DFT results

At the r²SCAN level, Mg2O8Te3 (C2/c, No. 15) shows an n-type DOS effective mass of 2.5 m0, an effective DOS N_c (T = 300 K) of 9.9e+19 cm⁻³, an energy separation to the next conduction band of 0.00 eV, a m_h of 1.7 m0, a hole DOS effective mass of 3.7 m0 and a N_V (300 K) of 1.8e+20 cm⁻³.
At the HSE12s level, a 2D form of 4H-cadmium dibromide (4-layer-thick film) shows a conduction band minimum below the vacuum level of 3.9 eV.
At the r²SCAN level, Ga3HfRu4 (Pmmm, No. 47) shows a wavelength at the reflectance minimum of 690 nm and a R at the reflectance dip of 34 %.
At the r²SCAN level, CaGeIr (P4/nmm, No. 129) shows an average Ca Bader charge of 1.34 e, an average Ir Bader charge of -0.95 e and an average Ge Bader charge of -0.39 e.
At the GGA-PBEsol level, Cd3SbI3 (Pm) shows a Debye temperature (elastic) of 98.76 K.
According to r²SCAN+rVV10, NH4B6PO10(OH)4·H2O (P-1, No. 2) has a hole effective mass m_h* at 2° from [001] of 18 m0.
According to r²SCAN, BaRhSn5 (P4/mmm, No. 123) has a plasma energy of 3.49 eV, a root-mean-square Fermi velocity of 7.02 ×10⁵ m/s, a bulk resistivity × electron mean free path of 30.5 ×10⁻¹⁶ Ω m², a smallest principal plasma frequency of 3.11 eV, a maximum Drude plasma frequency of 3.67 eV and a product of bulk resistivity and mean free path (ρ_0λ) along the optimal axis of 28.7 ×10⁻¹⁶ Ω m².
According to r²SCAN, CaAg2SiTe4 (I-42m) (remark: signs depend on the cell's orientation) has a second-order NLO tensor element d14 of -60.7 pm/V.